In (space group I4/mmm) by PET-OMAD-S (machine-learned potential) (remark: doubtful) => unit cell volume 51.19 Å³, number of atoms in the cell 2, volume per atom 25.59 Å³
Hg2Zn3S3Te2 (space group Cm) by r²SCAN => unit cell volume 510.7 Å³, number of atoms in the cell 20